PBEsol run on PbCuSc (space group P-62m, No. 189) finished: volume of the unit cell (Z = 3) = 174.8 Å³, volume per atom = 19.42 Å³
SevenNet-l3i5+D3(BJ) (machine-learned potential) run on OsSrRb2O6 (space group Fm-3m, No. 225) finished: conventional cell volume (Z = 4) = 660.4 Å³
MACE-MPA-0+D3(BJ) (machine-learned potential) run on ThLiNSe (space group R-3m, No. 166) finished: unit cell volume (hexagonal axes, 24 atoms) = 450.1 Å³, volume per atom = 18.75 Å³
r2SCAN+rVV10 run on ZnPbSe2 (space group P-6m2, No. 187) finished: volume of the unit cell = 245.6 Å³, number of formula units Z = 2, volume per atom = 30.71 Å³
SevenNet-0 (machine-learned potential) run on NiCo4 (space group I4/m) finished: conventional cell volume (10 atoms) = 109.7 Å³
PET-OMat-S (machine-learned potential) run on Ti2PbBaO6 (space group Amm2, No. 38) finished: unit cell volume (Z = 2) = 266.8 Å³, volume per atom = 13.34 Å³
r2SCAN+U run on Mo3V2O14 (space group C2, No. 5) finished: volume of the unit cell (38 atoms) = 502.4 Å³
PBEsol run on GaFeLa2O6 (space group P4/mmm, No. 123) finished: volume of the conventional unit cell (Z = 1) = 112.5 Å³
PBEsol run on CoIr2W (space group Amm2, No. 38) finished: conventional cell volume = 214.7 Å³, number of atoms in the cell = 16
r2SCAN run on Mo6BC3 (space group Amm2, No. 38) finished: unit cell volume (20 atoms) = 222.0 Å³
r2SCAN run on BaNaBS3 (space group C2/m, No. 12) finished: unit cell volume = 554.2 Å³, number of formula units Z = 4
PBE run on RbCsCl2 (space group R-3m, No. 166) finished: unit-cell volume (hexagonal axes) = 490.3 Å³, number of formula units Z = 3
rVV10 run on HfTi3CN3 (space group P4/mmm, No. 123) finished: unit cell volume (8 atoms) = 84.63 Å³, volume per atom = 10.58 Å³
r2SCAN run on Pd12Ti3Sc (space group P4/mmm, No. 123) finished: volume of the conventional unit cell = 239.5 Å³, number of atoms in the cell = 16
PBEsol run on Co3K2CsSe6 (space group C2/m, No. 12) finished: unit cell volume (24 atoms) = 512.2 Å³
LAK run on NbY (space group Cm, No. 8) finished: conventional cell volume (12 atoms) = 313.9 Å³
r2SCAN run on MoY3N5 (space group Pnma, No. 62) finished: cell volume V = 548.3 Å³, number of atoms in the cell = 36
r2SCAN run on RaBa3SrO(O2)4 (space group P4/nmm) finished: unit cell volume = 478.5 Å³, number of atoms in the cell = 28
r2SCAN run on Ag5Rh4 (space group I4/mmm, No. 139) finished: unit cell volume = 280.8 Å³, number of atoms in the cell = 18
PBE+D4 run on TlGaSeTe (space group R3m) finished: cell volume V (hexagonal axes, 12 atoms) = 358.7 Å³
r2SCAN+rVV10 run on Ag8NiSn3Te4S8 (space group Cm) finished: cell volume V (Z = 2) = 1230 Å³
MACE-MPA-0 (machine-learned potential) run on AlGa2LuO6 (space group R3, No. 146) finished: unit cell volume (hexagonal axes) = 312.5 Å³, number of formula units Z = 3, volume per atom = 10.42 Å³
r2SCAN run on Ti4CO (space group I-4m2) finished: unit cell volume (12 atoms) = 154.4 Å³
PBE+U run on AgNiPdEu3 (space group P21/m, No. 11) finished: conventional cell volume = 323.3 Å³, number of atoms in the cell = 12
r2SCAN+rVV10 run on MgSn3O4 (space group Amm2, No. 38) finished: unit cell volume (16 atoms) = 273.4 Å³
r2SCAN+rVV10 run on C32H30N4O10 (space group P-1) finished: cell volume V (Z = 1) = 696.9 Å³
HSE06 run on CaBeO2 (space group I-42d, No. 122) finished: unit cell volume (16 atoms) = 162.6 Å³
r2SCAN run on Li2KAsS4 (space group I-42m, No. 121) finished: volume of the unit cell (Z = 2) = 358.7 Å³
PET-OMat-S (machine-learned potential) run on BaTiO3 (space group Amm2) finished: cell volume (Z = 2) = 135.9 Å³
PBE run on SnAl4Ni4Si (space group P3m1, No. 156) finished: unit cell volume = 142.7 Å³, number of formula units Z = 1
r2SCAN run on V5Mg3B12 (space group P-6m2, No. 187) finished: unit cell volume (40 atoms) = 373.2 Å³
PET-OMat-S (machine-learned potential) run on Ni6ZrCaB (space group P4mm, No. 99) finished: unit cell volume = 115.8 Å³, number of formula units Z = 1